W3ZrSe8 (space group Pmm2) by PBE+D3(BJ) => conventional cell volume (12 atoms) 248.5 Å³, volume per atom 20.71 Å³
Ge3As4 (space group P63/m) by DFT (PBE) => conventional cell volume 388.9 Å³, number of formula units Z 2
Rh2Sn3Pb (space group Fmm2) by r2SCAN+rVV10 => conventional cell volume 481.2 Å³, number of formula units Z 4, volume per atom 20.05 Å³
Ge3S4Se2 (space group P3m1) by rVV10 => conventional cell volume (9 atoms) 193.7 Å³
VSn2S4Se2 (space group P3m1) by PBE+D3(BJ) => conventional cell volume (Z = 1) 194.7 Å³
HfNbP2 (space group R3m) by DFT (PBEsol) => conventional cell volume (hexagonal axes, 12 atoms) 199.2 Å³, volume per atom 16.60 Å³
Ni8InSn2 (space group Immm) by DFT (PBEsol) => conventional cell volume 291.6 Å³, number of formula units Z 2
AlBP2 (space group C2/m) by rev-vdW-DF2 => conventional cell volume 252.2 Å³, number of atoms in the cell 16, volume per atom 15.76 Å³